{"compound": "C6TaV5", "space_group": "C2/m", "method": "DFT-r2SCAN", "net moment per formula unit [μB]": 0.00}
{"compound": "MoPtAgAl", "space_group": "F-43m", "method": "DFT-HSE06", "remark": "another spin order may be lower", "net moment per formula unit [μB]": 1.87}
{"compound": "Mg2N4TaV", "space_group": "P2/m", "method": "DFT-PBEsol", "remark": "another spin order may be lower", "net moment per formula unit [μB]": 1.11}
{"compound": "CaGe4Mn4Sr", "space_group": "Cmmm", "method": "r2SCAN+rVV10", "remark": "another spin order may be lower", "net moment per formula unit [μB]": 15.59}
{"compound": "F4V", "space_group": "P2_1/c", "method": "r2SCAN+D3(BJ)", "remark": "other calculations of this phase find no net moment", "net moment per formula unit [μB]": 1.0}
{"compound": "BiNbO6Ti", "space_group": "P1", "method": "r2SCAN+rVV10", "net moment per formula unit [μB]": 0.00}
{"compound": "Ca4Pd3Ge", "space_group": "Pmn21", "method": "DFT-r2SCAN", "net moment per formula unit [μB]": 0.00}
{"compound": "Co7Fe", "space_group": "Pmmm", "method": "DFT-PBEsol", "net moment per formula unit [μB]": 13.75}
{"compound": "HfTaN", "space_group": "P4/nmm", "method": "DFT-PBEsol", "net moment per formula unit [μB]": 0.00}
{"compound": "Ac2H4S2Sr", "space_group": "I4/mmm", "method": "DFT-r2SCAN", "net moment per formula unit [μB]": 0.00}
{"compound": "ThSe", "space_group": "Fm-3m", "method": "DFT-r2SCAN", "net moment per formula unit [μB]": 0.00}
{"compound": "O4PaSr2", "space_group": "Pbam", "method": "DFT-r2SCAN", "net moment per formula unit [μB]": 0.00}
{"compound": "Na2CuSb", "space_group": "Cmcm", "method": "HSEsol", "net moment per formula unit [μB]": 0.00}
{"compound": "Cs2AsCl5", "space_group": "I4mm", "method": "r2SCAN+rVV10", "net moment per formula unit [μB]": 0.00}
{"compound": "MnGa2", "space_group": "P4/mmm", "method": "DFT-r2SCAN", "remark": "other calculations of this phase find no net moment", "net moment per formula unit [μB]": 2.12}
{"compound": "Cd4Pt4Si", "space_group": "Cmmm", "method": "DFT-r2SCAN", "net moment per formula unit [μB]": 0.00}